formula & space group & functional & result \\
\hline
HgLa2O4 & No. 12 & r2SCAN & closest Hg–O contact distance 1.98 Å; closest La–O contact distance 2.37 Å \\
Al2CaSr & No. 38 & r2SCAN & nearest-neighbour spacing d(Al–Al) 2.64 Å; closest Ca–Al contact distance 3.29 Å; closest Sr–Al contact distance 3.42 Å \\
CaZn2BiSb & P3m1 & r2SCAN+rVV10 & closest Zn–Sb contact distance 2.71 Å; closest Zn–Bi contact distance 2.74 Å; closest Ca–Sb contact distance 3.20 Å \\
Cm2SCl4 & No. 15 & r2SCAN & dNN(Cm–Cl) 2.78 Å; dNN(Cm–S) 2.79 Å \\
CuPtNb & No. 187 & r2SCAN & closest Pt–Cu contact distance 2.51 Å; nearest-neighbour spacing d(Nb–Nb) 2.72 Å \\
dicobalt phosphide & No. 6 & r2SCAN & closest Co–P contact distance 2.11 Å \\
AgMnCr4Se8 & F-43m & r2SCAN & closest Mn–Se contact distance 2.50 Å; closest Cr–Se contact distance 2.51 Å; closest Ag–Se contact distance 2.55 Å \\
Zn2PdRh & No. 123 & r2SCAN & closest Pd–Zn contact distance 2.60 Å; closest Rh–Zn contact distance 2.60 Å \\
K2La2US6 & C2/m & r2SCAN+rVV10 & closest U–S contact distance 2.70 Å; closest La–S contact distance 2.87 Å; closest K–S contact distance 3.22 Å \\
VFe11Si4 & R-3m & r2SCAN & closest Fe–Si contact distance 2.38 Å; nearest-neighbour spacing d(Fe–Fe) 2.41 Å; closest V–Fe contact distance 2.42 Å \\
VFeRh2 & I4/mmm & r2SCAN & closest Fe–Rh contact distance 2.62 Å; closest V–Rh contact distance 2.62 Å \\
SrBa3F8 & No. 139 & r2SCAN & closest Sr–F contact distance 2.55 Å; closest Ba–F contact distance 2.67 Å \\